First-principles data

* cubic VRuCoGa [F$\bar{4}$3m], (110) surface plane, 4.1 Å slab: PBEsol+DMFT electronic heat capacity coefficient γ 10.816 mJ/(mol K²)
* tetragonal YIrP [I4$_{1}$md]: r2SCAN meta-GGA energy above hull 15 meV/atom, cohesive energy 6.22 eV/atom, states at Fermi level 0.46 per eV per atom, unenhanced Sommerfeld coefficient 3.24 mJ/(mol K²), density 9.26 g/cm³, formation energy with spin-orbit coupling -1.338 eV/atom
* Ti5FeCo6 [Immm]: r2SCAN meta-GGA energy above hull 14 meV/atom, cohesive energy 5.07 eV/atom, states at Fermi level 0.49 per eV per atom, unenhanced Sommerfeld coefficient 13.9 mJ/(mol K²), density 6.90 g/cm³
* cubic TiTaNb$_{2}$ [Fm$\bar{3}$m]: DFT (PBEsol) lowest optical phonon at the zone centre (negative if imaginary) 127.3 cm⁻¹, mean linear thermal expansion coefficient at 300 K 8.204 10⁻⁶/K, mean Grüneisen parameter at 300 K 1.716, heat capacity at constant pressure at 300 K 101.96 J/(mol K), entropy at 298.15 K 155.60 J/(mol K)
* rhombohedral Mg$_{2}$Ni$_{3}$Sb [R$\bar{3}$m]: r2SCAN meta-GGA energy above hull 74 meV/atom, cohesive energy 3.55 eV/atom, states at Fermi level 0.54 per eV per atom, unenhanced Sommerfeld coefficient 7.62 mJ/(mol K²), density 6.42 g/cm³, formation energy with spin-orbit coupling -0.227 eV/atom
* cubic VNiCoGa [F$\bar{4}$3m]: PBEsol+DMFT electronic heat capacity coefficient γ 28.036 mJ/(mol K²)
* monoclinic Sr$_{2}$CuAg [P2$_{1}$/m]: r2SCAN meta-GGA energy above hull 35 meV/atom, cohesive energy 2.74 eV/atom, states at Fermi level 0.58 per eV per atom, unenhanced Sommerfeld coefficient 5.52 mJ/(mol K²), density 4.81 g/cm³
* vanadium(IV) oxide(R) (VO2): PBEsol+DMFT electronic heat capacity coefficient γ 17.943 mJ/(mol K²)
* orthorhombic Ir$_{3}$Au$_{2}$In$_{8}$ [Cmmm]: r2SCAN meta-GGA energy above hull 29 meV/atom, cohesive energy 3.91 eV/atom, states at Fermi level 0.30 per eV per atom, unenhanced Sommerfeld coefficient 9.1 mJ/(mol K²), density 11.58 g/cm³, formation energy with spin-orbit coupling -0.258 eV/atom
* tetragonal gadolinium chromate(V) (GdCrO4) [I4$_{1}$22]: r2SCAN+U vibrational entropy (50 K) 8.4 J/(mol K), vibrational entropy (100 K) 33.6 J/(mol K), vibrational entropy (200 K) 84.6 J/(mol K), vibrational entropy (298 K) 126.0 J/(mol K), vibrational entropy (600 K) 214.8 J/(mol K), vibrational entropy (1000 K) 286.8 J/(mol K)
* ZnMn2SiS5 [Cmm2]: PET-OMat, harmonic, on a structure that the potential relaxed and DFT didn't ratio of the lowest phonon gap's upper edge to its lower (1 if there is no gap) by a learned potential 1.15, zero-point energy by a learned potential 42.6 meV per atom, vibrational entropy at 298 K by a learned potential 258.3 J/(mol K)
* triclinic Na$_{2}$Ni(SeO$_{4}$)$_{2}$·2H$_{2}$O [P$\bar{1}$]: r2SCAN+U vibrational entropy (50 K) 25 J/(mol K), vibrational entropy (100 K) 93 J/(mol K), vibrational entropy (200 K) 226 J/(mol K), vibrational entropy (298 K) 336 J/(mol K), vibrational entropy (600 K) 580 J/(mol K), vibrational entropy (1000 K) 788 J/(mol K)